Calculated properties

r2SCAN run on orthorhombic Ga2Co2La3 (Immm, No. 71) finished: net magnetization = 0.00 Bohr magnetons per atom
r2SCAN run on Cu2ZrO4 (P2) finished: net magnetization = 0.00 Bohr magnetons per atom
PBEsol run on monoclinic KCaLaO2F4 (Cm, No. 8) finished: net magnetization = 0.00 Bohr magnetons per atom
r2SCAN run on Y2NiIr4P3 (P-4m2) finished: net magnetization = 0.00 Bohr magnetons per atom
r2SCAN run on tetragonal ZrPtO4 (P-421m, No. 113) finished: net magnetization = 0.00 Bohr magnetons per atom
r2SCAN run on hexagonal GaZnDy (P-6m2, No. 187) (remark: 4f moments left out) finished: net magnetization = 0.00 Bohr magnetons per atom
r2SCAN run on triclinic GeV16S24 (P-1, No. 2) finished: net magnetization = 0.00 Bohr magnetons per atom
r2SCAN run on CaBiScTiO6 (R3) finished: net magnetization = 0.00 Bohr magnetons per atom
r2SCAN run on tetragonal Pd2Zr (I4/mmm, No. 139) finished: net magnetization = 0.00 Bohr magnetons per atom
HSE06 run on rhombohedral WOsNaO6 (R3, No. 146) finished: net magnetization = 0.00 Bohr magnetons per atom
r2SCAN run on Cs2NaAmF6 (Fm-3m) finished: net magnetization = 0.60 Bohr magnetons per atom
r²SCAN+U run on CaFeAs2O7 (P21/c) finished: net magnetization = 0.00 Bohr magnetons per atom
r²SCAN+U run on monoclinic WLaBa2O6 (C2/m, No. 12) finished: net magnetization = 0.00 Bohr magnetons per atom
r2SCAN run on tetragonal ZrKCs2SF5 (I4mm, No. 107) finished: net magnetization = 0.00 Bohr magnetons per atom
r²SCAN+rVV10 run on monoclinic Cr2MnK2Se6 (C2/m, No. 12) finished: net magnetization = 0.82 Bohr magnetons per atom
r2SCAN run on monoclinic AgCuS2O8 (C2/m, No. 12) finished: net magnetization = 0.00 Bohr magnetons per atom